Simulation summary

Compound & Space group & Case & Functional & Remark & DFT-RPBE N2 dissociation barrier starting from the gas-phase molecule [eV] \\
\hline
Zr2Co3Ga & P63/mmc & (10-12) surface & RPBE & on (10−12), with the saddle 0.20 eV below the gas & 0.00 \\